Formula & Space group & Case & Method & Result \\
\hline
HfZrO4 & Pc & vacancy of O next to interstitial H, an ordered alloy & DFT-HSE06 & E_bind for Vac(O)^2+ + H(i)^+ -> (Vac(O)–H(i))^3+ (positive means attraction) -0.13 eV; E_bind for Vac(O)^0 + H(i)^- -> (Vac(O)–H(i))^- (positive means attraction) 0.76 eV; E_bind for Vac(O)^- + H(i)^- -> (Vac(O)–H(i))^2- (positive means attraction) 0.68 eV; E_bind for Vac(O)^2- + H(i)^- -> (Vac(O)–H(i))^3- (positive means attraction) 0.57 eV \\
wurtzite aluminum nitride & No. 186 & pair made of a Be-on-Al substitution and a Zn-on-Al substitution & DFT-HSE06 & E_bind for p-type limit, E_F = E_v (positive means attraction) 0.17 eV; E_bind for E_F = E_v + E_g/2 (positive means attraction) -0.53 eV; E_bind for n-type limit, E_F = E_c (positive means attraction) -0.53 eV; E_bind for neutral defects (positive means attraction) 0.16 eV \\